YMnO3 (P63cm) was studied in r²SCAN+U, where its unit cell volume equals 373.5 Å³ and its number of atoms in the cell equals 30.
Within r2SCAN meta-GGA, La3Au4Zn2 (C2/m) is found to have a unit cell volume of 424.1 Å³, a number of atoms in the cell of 18 and a volume per atom of 23.56 Å³.
FeAu2Ni (P4/mmm, #123) was studied in EAM (force field) (remark: not the ground state), where its unit cell volume (4 atoms) equals 56.48 Å³ and its volume per atom equals 14.12 Å³.
C16H14IN3Se2 (P1, #1) was studied in rVV10 (remark: doubtful: the cell isn't fully relaxed), where its unit cell volume (Z = 1) equals 417.2 Å³.
Ba4Sr3Ca4 (C2/m) was studied in r2SCAN meta-GGA, where its unit cell volume (Z = 2) equals 1180 Å³.
Within r2SCAN meta-GGA, GdAgZnP2 (P3m1) is found to have a unit cell volume (5 atoms) of 97.80 Å³.
Within r²SCAN+rVV10, Cs4AuCl5 (Amm2, #38) is found to have a unit cell volume of 1302 Å³ and a number of atoms in the cell of 40.
Within DFT (PBEsol), Pd4Se (P-421c, #114) is found to have a unit cell volume of 154.0 Å³, a number of formula units Z of 2 and a volume per atom of 15.40 Å³.
Within DFT-LDA, GeSi2 (I41/amd, #141) is found to have a unit cell volume (Z = 4) of 246.3 Å³.
CoSiN2 (Pna21) was studied in r²SCAN+rVV10, where its unit cell volume (16 atoms) equals 161.4 Å³.
Within r2SCAN meta-GGA, SrC2 (P2/c) is found to have a unit cell volume (Z = 8) of 409.4 Å³ and a volume per atom of 17.06 Å³.
Within rev-vdW-DF2, TaFe2 (P63/mmc, #194) is found to have a unit cell volume of 150.6 Å³, a number of formula units Z of 4 and a volume per atom of 12.55 Å³.
Within DFT (PBEsol), B6N5P (Cm, #8) is found to have a unit cell volume (Z = 2) of 162.4 Å³ and a volume per atom of 6.768 Å³.
RuPdP (F-43m, #216) was studied in HSE06 hybrid DFT, where its unit cell volume (12 atoms) equals 168.8 Å³.
AlB2-type vanadium diboride was studied in r2SCAN meta-GGA, where its unit cell volume (Z = 1) equals 23.35 Å³.
Within r2SCAN meta-GGA, PtAg2Zn3 (Cmmm, #65) is found to have a unit cell volume of 362.9 Å³, a number of formula units Z of 4 and a volume per atom of 15.12 Å³.
Within DFT (PBE), HfZrCo6B (P4mm, #99) is found to have a unit cell volume of 108.8 Å³ and a number of atoms in the cell of 9.
Within DFT (PBEsol), Fe2CoPdB2 (Cm) is found to have a unit cell volume of 113.6 Å³ and a number of atoms in the cell of 12.
CoCuGa3 (P-3m1) was studied in r2SCAN meta-GGA, where its unit cell volume (10 atoms) equals 139.6 Å³.
ScInAl2N4 (P4/mmm, #123) was studied in SCAN, where its unit cell volume equals 83.11 Å³ and its number of formula units Z equals 1.
Within DFT-LDA, Au6Bi3Te2Se (Cm, #8) is found to have a unit cell volume (Z = 2) of 563.8 Å³ and a volume per atom of 23.49 Å³.
K2NaTlSn2O6 (Cm, #8) was studied in r2SCAN meta-GGA, where its unit cell volume (24 atoms) equals 356.9 Å³.
Within PET-OMat-S (machine-learned potential), Ta4Nb7 (P-1) is found to have a unit cell volume (Z = 1) of 201.3 Å³.
WCo2Ni (I4/mmm, #139) was studied in r2SCAN meta-GGA, where its unit cell volume (Z = 2) equals 91.29 Å³.
AlW3 (Fm-3m) was studied in LAK, where its unit cell volume equals 252.4 Å³ and its number of atoms in the cell equals 16.
Within HSE06 hybrid DFT, BaAu2Ga2 (I4/mmm, #139) is found to have a unit cell volume (Z = 2) of 234.9 Å³ and a volume per atom of 23.49 Å³.
Nb3NiO8 (Cm, #8) was studied in HSE06 hybrid DFT, where its unit cell volume (Z = 2) equals 311.3 Å³.
Cd4BeSe2Te3 (Imm2) was studied in PET-OMAD-S (machine-learned potential), where its unit cell volume (20 atoms) equals 583.2 Å³ and its volume per atom equals 29.16 Å³.
Within DFT (PBEsol), RbK2Cu3Sb2 (R-3m, #166) is found to have a unit cell volume (hexagonal axes, 24 atoms) of 665.4 Å³ and a volume per atom of 27.73 Å³.
Within r²SCANh, zinc blende aluminum arsenide (F-43m, #216) is found to have a unit cell volume (8 atoms) of 182.3 Å³.
PtAg3Cu4 (Pmm2, #25) was studied in DFT (PBEsol), where its unit cell volume equals 110.8 Å³ and its number of atoms in the cell equals 8.
Eu3SnSeTe3 (R3m) was studied in DFT (PBEsol), where its unit cell volume (hexagonal axes, 24 atoms) equals 748.8 Å³.